DFT results

| compound | space group | theory | result |
|---|---|---|---|
| CsYMnBr₆ | No. 149 | r2SCAN+U+rVV10 | in-plane electron effective mass m*ab 1.7 m₀; me* along c 7.6 m₀ |
| Ba2GaSbS5 | Cmc21 | r2SCAN+rVV10 | effective mass of electrons along the crystallographic a axis 0.18 m₀; me* along c 0.70 m₀; electron effective mass along b 1.4 m₀ |